- Ta4SnC2As [P-6m2, #187]: SCAN volume of the unit cell 117.8 Å³, number of formula units Z 1